| Formula | Space group | Theory | Charge-current spin polarization Pj [%] |
|---|---|---|---|
| trigonal Sr3Ni2Zn2P4 | P-3m1 | r2SCAN meta-GGA | -8 |
| trigonal RbTl3Mn2Cl9 | P-3m1 | r2SCAN+U+rVV10 | 100 |